- orthorhombic Mg2Sc2O5 (Cmcm): r2SCAN E_form -3.38 eV atom⁻¹
- orthorhombic Hf2AlSn3 (Amm2): r2SCAN N(EF) including spin-orbit coupling 0.25 per eV per atom
- cubic Ca6Zn2N (Fm-3m): r2SCAN abs. cross section per particle volume (small sphere in water, 400–700 nm) 36 μm²/μm³, abs. cross section per particle volume (small sphere in water, 700–1350 nm) 12 μm²/μm³
- monoclinic Cd4S3Te (Cm), (010) face, 10.6 Å film: HISS+SOC surface ionisation energy 6.42 eV
- hexagonal NiVSb2 (P63/mmc): PBEsol volume 17.9 A^3/atom
- tetragonal RuCu3Ga5 (I-4m2): PET-OMat-S (machine-learned potential) B0 93 GPa
- monoclinic Bi2Ge3S6 (C2/m), hole carriers: r2SCAN with spin–orbit coupling (remark: The undoped crystal's own electrons and holes change the coefficient by 10 μV/K or more up to 10¹⁸ per cm³ at 300 K, up to 10¹⁹ at 600 K and up to 10²⁰ at 900 K, and the second set's often at heavier doping and lower temperature too. Those values, of which some even have their sign reversed, hang on the gap, and on giving electrons and holes the same relaxation time. r2SCAN usually makes a gap too narrow. HSE06 gives these bands a gap of 0.38 eV) Seebeck coefficient at 600 K and a carrier concentration of 1e+19 cm⁻³ 130 μV K⁻¹, Seebeck coefficient at 600 K and a carrier concentration of 1e+20 cm⁻³ 190 μV K⁻¹, Seebeck coefficient at 600 K and a carrier concentration of 1e+21 cm⁻³ 51 μV K⁻¹
- ScPSe2S2 (P-1): r2SCAN+rVV10 single-crystal elastic constant C11 82.9 GPa, single-crystal elastic constant C12 5.7 GPa, single-crystal elastic constant C13 10.7 GPa, single-crystal elastic constant C22 58.4 GPa, single-crystal elastic constant C23 5.0 GPa, single-crystal elastic constant C33 24.8 GPa